Calculated properties

crystal; space group; functional; result
praseodymium copper germanide PrCu2Ge2; I4/mmm; r2SCAN meta-GGA; "mean Bader basin volume (Pr) 20.3 Å³; mean Bader basin volume (Cu) 14.4 Å³; mean Bader basin volume (Ge) 19.6 Å³"
Ba2MgAu3Bi4 intermetallic; P-4m2; r²SCAN+rVV10; "mean Bader basin volume (Ba) 28.9 Å³; mean Bader basin volume (Mg) 8.2 Å³; mean Bader basin volume (Au) 29.1 Å³; mean Bader basin volume (Bi) 34.1 Å³"
Pd4Cu3In2 intermetallic; C2/m; r2SCAN meta-GGA; "mean Bader basin volume (Pd) 16.9 Å³; mean Bader basin volume (Cu) 12.3 Å³; mean Bader basin volume (In) 14.8 Å³"
KBrO4; Pnma; r2SCAN meta-GGA; "mean Bader basin volume (K) 19.8 Å³; mean Bader basin volume (Br) 9.2 Å³; mean Bader basin volume (O) 17.3 Å³"
silver tin telluride Ag3SnTe4; I-42m; r²SCAN+rVV10; "mean Bader basin volume (Ag) 24.9 Å³; mean Bader basin volume (Sn) 26.6 Å³; mean Bader basin volume (Te) 38.9 Å³"
nickel zirconium sulfide NiZrS2; Pnma; r2SCAN meta-GGA; "mean Bader basin volume (Ni) 11.9 Å³; mean Bader basin volume (Zr) 12.7 Å³; mean Bader basin volume (S) 22.1 Å³"
CsLi3I4; Pm; r²SCAN+rVV10; "mean Bader basin volume (Cs) 40.7 Å³; mean Bader basin volume (Li) 4.1 Å³; mean Bader basin volume (I) 58.3 Å³"
BaSr3Ca2 intermetallic; Cmcm; r2SCAN meta-GGA; "mean Bader basin volume (Ba) 50.1 Å³; mean Bader basin volume (Sr) 49.0 Å³; mean Bader basin volume (Ca) 58.9 Å³"
HfZr3Zn2 intermetallic; P4/mmm; r2SCAN meta-GGA; "mean Bader basin volume (Hf) 22.4 Å³; mean Bader basin volume (Zr) 18.8 Å³; mean Bader basin volume (Zn) 20.5 Å³"
titanium tin fluoride TiSn6F16; C2/c; r²SCAN+rVV10; "mean Bader basin volume (Ti) 6.5 Å³; mean Bader basin volume (Sn) 22.1 Å³; mean Bader basin volume (F) 14.3 Å³"
TlNpGeSe3; P2_1/m; r²SCAN+rVV10; "mean Bader basin volume (Tl) 31.6 Å³; mean Bader basin volume (Np) 21.8 Å³; mean Bader basin volume (Ge) 19.5 Å³; mean Bader basin volume (Se) 33.9 Å³"
tungsten manganese phosphide WMn2P12; C2/c; r2SCAN meta-GGA; "mean Bader basin volume (W) 14.5 Å³; mean Bader basin volume (Mn) 9.6 Å³; mean Bader basin volume (P) 15.2 Å³"
Y2NiIr; Fm-3m; r2SCAN meta-GGA; "mean Bader basin volume (Y) 14.6 Å³; mean Bader basin volume (Ni) 19.9 Å³; mean Bader basin volume (Ir) 29.3 Å³"
calcium manganese iridium oxide Ca3Mn2Ir2O12; P1; r²SCAN+U; "mean Bader basin volume (Ca) 10.8 Å³; mean Bader basin volume (Mn) 7.1 Å³; mean Bader basin volume (Ir) 11.0 Å³; mean Bader basin volume (O) 12.1 Å³"
potassium ruthenium bromide KRuBr6; F-43m; r²SCAN+rVV10; "mean Bader basin volume (K) 22.2 Å³; mean Bader basin volume (Ru) 13.5 Å³; mean Bader basin volume (Br) 35.3 Å³"
Tl2HgSiS4; I-42m; r²SCAN+rVV10; "mean Bader basin volume (Tl) 26.5 Å³; mean Bader basin volume (Hg) 23.1 Å³; mean Bader basin volume (Si) 5.9 Å³; mean Bader basin volume (S) 27.9 Å³"
V2MnFeIr2Al2; P-4m2; r2SCAN meta-GGA; "mean Bader basin volume (V) 9.1 Å³; mean Bader basin volume (Mn) 13.1 Å³; mean Bader basin volume (Fe) 13.2 Å³; mean Bader basin volume (Ir) 24.2 Å³; mean Bader basin volume (Al) 4.9 Å³"
NiRu2IrAl4 intermetallic; R-3m; r2SCAN meta-GGA; "mean Bader basin volume (Ni) 15.7 Å³; mean Bader basin volume (Ru) 22.0 Å³; mean Bader basin volume (Ir) 24.4 Å³; mean Bader basin volume (Al) 4.8 Å³"
Ti6OS2; C2/m; r2SCAN meta-GGA; "mean Bader basin volume (Ti) 12.4 Å³; mean Bader basin volume (O) 10.2 Å³; mean Bader basin volume (S) 18.7 Å³"
C21H30AgF6Sb; R3; r²SCAN+rVV10; "mean Bader basin volume (Ag) 18.0 Å³; mean Bader basin volume (C) 8.7 Å³; mean Bader basin volume (Sb) 8.2 Å³; mean Bader basin volume (H) 6.6 Å³; mean Bader basin volume (F) 16.5 Å³"
Ba3Ag3Au2 intermetallic; Cmcm; r2SCAN meta-GGA; "mean Bader basin volume (Ba) 29.6 Å³; mean Bader basin volume (Ag) 31.1 Å³; mean Bader basin volume (Au) 32.9 Å³"
Ni4ZnGa3 intermetallic; P4/mmm; r2SCAN meta-GGA; "mean Bader basin volume (Ni) 12.0 Å³; mean Bader basin volume (Zn) 11.1 Å³; mean Bader basin volume (Ga) 11.8 Å³"
cesium potassium beryllium oxide Cs2K4Be2O5; C2/m; r2SCAN meta-GGA; "mean Bader basin volume (Cs) 33.3 Å³; mean Bader basin volume (K) 18.7 Å³; mean Bader basin volume (Be) 1.7 Å³; mean Bader basin volume (O) 18.8 Å³"
scandium zirconium molybdenum carbide ScZrMo2C3; Cm; r2SCAN meta-GGA; "mean Bader basin volume (Sc) 10.0 Å³; mean Bader basin volume (Zr) 13.1 Å³; mean Bader basin volume (Mo) 15.7 Å³; mean Bader basin volume (C) 12.4 Å³"